DFT results

compound & space group & system & theory & remark & result \\
\hline
monoclinic Zr$_{2}$SeS$_{3}$ & C2/m, no. 12 & - & HSE06 + spin-orbit coupling & - & undoped conductivity over relaxation time (600 K) 3.9e-05 ×10¹⁸ per Ω m s; undoped conductivity over relaxation time (900 K) 0.0046 ×10¹⁸ per Ω m s \\
SrSc2S4 & Pnma & Sc vacancy, site 4c at 0.06 0.25 0.39 & hybrid DFT (HSE06) & - & transition level above valence band (+3/+1) 0.15 eV; transition level below conduction band (+3/+1) 2.18 eV; transition level above valence band (+1/-1) 0.77 eV; transition level below conduction band (+1/-1) 1.57 eV; transition level above valence band (-1/-3) 1.15 eV; transition level below conduction band (-1/-3) 1.18 eV \\
As2TeSe2 & C2/m & electrons & r2SCAN + spin-orbit coupling & The undoped crystal's own electrons and holes change the coefficient by 10 μV/K or more up to 10¹⁹ per cm³ at 900 K, and the second set's often at heavier doping and lower temperature too. Those values hang on the gap, and on giving electrons and holes the same relaxation time. r2SCAN usually makes a gap too narrow. HSE06 gives these bands a gap of 0.91 eV & highest power factor over relaxation time (with a coefficient of at least 100 microvolt per K, 300 K) 6.4 ×10¹⁰ W/(m K² s); highest power factor over relaxation time (with a coefficient of at least 100 microvolt per K, 600 K) 16 ×10¹⁰ W/(m K² s) \\
Nb$_{2}$B$_{3}$(010) [Cmcm]/Al(100) [Fm-3m] interface & - & - & r2SCAN+rVV10 & - & work of separation 3.33 J/m²; shortest distance across 2.65 Å; contact potential -0.0822 eV \\
tetragonal rhodium cobalt palladium arsenide (RhCoPd$_{2}$As$_{2}$) & P-4m2, no. 115 & - & DFT (PBEsol) & - & lowest optical phonon at the zone centre (negative if imaginary) 67.80 cm⁻¹ \\
tetragonal rubidium lithium bromide (RbLiBr$_{2}$) & P4/nmm, no. 129 & - & DFT (LDA) & - & formation energy -2.02 eV per atom \\
monoclinic bismuth nickel indium sulfide (BiNiIn$_{2}$S$_{6}$) & P2$_{1}$/m, no. 11 & - & r2SCAN+rVV10 & - & band centre from the valence band top (filled shells, In 5s) -6.17 eV; electrons per atom (filled shells, In 5p) 1.6; electrons per atom (filled shells, S 3p) 4.6; band centre from the valence band top (filled shells, S 3p) -2.48 eV \\
La2PtAg & P4/mmm & - & DFT (r2SCAN) & - & resistivity times mean free path along worst axis 11.1 ×10⁻¹⁶ Ω m² \\
RbCeZn2Br8 & R-3 & - & hybrid DFT (HSE06) & - & sizes of the largest moments within atomic spheres (Ce) 0.99 μB \\
monoclinic lanthanum cobalt fluoride (LaCoF$_{7}$) & P2$_{1}$/c, no. 14 & - & r2SCAN+U & - & formation energy -2.96 eV per atom \\
orthorhombic Hf$_{6}$MnIr$_{5}$ intermetallic & Immm, no. 71 & - & DFT (r2SCAN) & - & interband ε2 (0.5 eV) 95; interband ε2 (0.75 eV) 73; interband ε2 (1 eV) 39; interband ε2 (1.25 eV) 24; interband ε2 (1.5 eV) 20; interband ε2 (2 eV) 15 \\
chalcopyrite AgInS2 & I-42d & Zr substituting for In, 25% Zr & DFT (r2SCAN) & - & lattice constant a 5.854 Å; lattice constant c 11.60 Å; mean distance from the doped site to its 4 nearest neighbours 2.459 Å; change in volume per atom 0.893 % \\